Computed values

HfAlS (P4/nmm, no. 129)
functional: r2SCAN+rVV10
conventional cell volume (6 atoms): 105.8 Å³
volume per atom: 17.63 Å³

Mg$_3$Ir$_2$ZnSi$_2$ (Cm, no. 8)
functional: r²SCAN
conventional cell volume: 256.3 Å³
number of atoms in the cell: 16

Nb$_3$Co$_4$Ge$_4$ (Immm, no. 71)
functional: GGA-PBEsol
conventional cell volume: 298.9 Å³
number of atoms in the cell: 22

BaGaGeH (P3m1, no. 156)
functional: GGA-PBE
conventional cell volume (4 atoms): 86.76 Å³
volume per atom: 21.69 Å³

Cs2Se3 (Cmc21)
functional: PET-MAD-S 1.6 (machine-learned potential)
conventional cell volume: 778.0 Å³
number of formula units Z: 4
volume per atom: 38.90 Å³

MnPd$_6$Te (P4/mmm, no. 123)
functional: r²SCAN
conventional cell volume: 126.1 Å³
number of formula units Z: 1

Hf3TiIr4 (Imm2)
functional: GGA-PBEsol
conventional cell volume: 263.2 Å³
number of formula units Z: 2

GeC (R3m)
functional: GFN1-xTB (tight binding)
conventional cell volume (hexagonal axes): 670.9 Å³
number of formula units Z: 27

Hf2Zr2CN3 (R-3m)
functional: r²SCAN
conventional cell volume (hexagonal axes): 288.6 Å³
number of atoms in the cell: 24
volume per atom: 12.03 Å³

LaBiTe (P4/nmm, no. 129)
functional: r2SCANh
conventional cell volume (6 atoms): 196.8 Å³
volume per atom: 32.80 Å³

NiTi$_2$O$_5$ (Cmcm, no. 63)
functional: SevenNet-l3i5 (machine-learned potential)
conventional cell volume: 370.9 Å³
number of atoms in the cell: 32

BeCdSn2As4 (I-42m)
functional: HSE06+D3
conventional cell volume (Z = 2): 381.8 Å³

LiLaTi$_2$O$_6$ (I$\bar{4}$2m, no. 121)
functional: r²SCAN
conventional cell volume (Z = 2): 226.1 Å³

V$_3$Sb$_2$ (R$\bar{3}$m, no. 166)
functional: r²SCAN
conventional cell volume (hexagonal axes): 533.2 Å³
number of formula units Z: 6
volume per atom: 17.77 Å³

MgZnNiPtS4 (P-1)
functional: r2SCAN+rVV10
conventional cell volume: 585.6 Å³
number of atoms in the cell: 32

Ca$_2$MgRhO$_6$ (P2$_1$/c, no. 14)
functional: r²SCAN
conventional cell volume (20 atoms): 227.2 Å³

In$_3$Ga$_3$Sb$_5$As (Pm, no. 6)
functional: HSE
conventional cell volume: 779.0 Å³
number of atoms in the cell: 24

LiTi$_2$Se$_4$ (Fd$\bar{3}$m, no. 227)
functional: GFN1-xTB (tight binding)
conventional cell volume: 1114 Å³
number of atoms in the cell: 56

LaMoN$_3$ (Pmc2$_1$, no. 26)
functional: GGA-PBEsol
remark: doubtful: it relaxed to a cell whose proportions differ from the given one's by over 8%
conventional cell volume (Z = 2): 127.7 Å³

RuCoCuAl (F$\bar{4}$3m, no. 216)
functional: MACE-MPA-0 (machine-learned potential)
conventional cell volume (16 atoms): 202.4 Å³

WMoTe$_4$ (Pmma, no. 51)
functional: r2SCAN+D4
conventional cell volume (12 atoms): 310.8 Å³
volume per atom: 25.90 Å³

Ga$_2$Al$_2$P$_3$Sb (R3m, no. 160)
functional: mBEEF
conventional cell volume (hexagonal axes): 538.7 Å³
number of atoms in the cell: 24

Y$_2$GeTiO$_6$ (R32, no. 155)
functional: PW91
conventional cell volume (hexagonal axes, 30 atoms): 436.5 Å³
volume per atom: 14.55 Å³

TiIrMgAl (F$\bar{4}$3m, no. 216)
functional: PET-MAD-S 1.6 (machine-learned potential)
conventional cell volume (Z = 4): 243.3 Å³
volume per atom: 15.21 Å³